- Zn(N3)2 in P21/c, C substituting for N (C_N): r²SCAN+rVV10, against HSE06's band edges ionisation energy of the defect's deepest level with respect to the closer band edge 1.50 eV, energy of the defect's acceptor level (E_VBM = 0) 1.50 eV, classical capture barrier 2.45 eV, acceptor PL peak energy 2.67 eV